DFT (r2SCAN) predicts that Mn3Ir5 (Cmmm) has a C44 of 200 GPa, a C55 of 193 GPa and a C66 of 196 GPa.
DFT (r2SCAN) predicts that Ag2AsS3 (Imm2) has a C44 of 19.4 GPa, a C55 of 13.2 GPa and a C66 of 5.8 GPa.